Calculated properties

Q: What does PBEsol give for δ-Pd2Al3 [P-3m1]?
A: The cell volume V is 78.90 Å³, the number of atoms in the cell is 5 and the volume per atom is 15.78 Å³.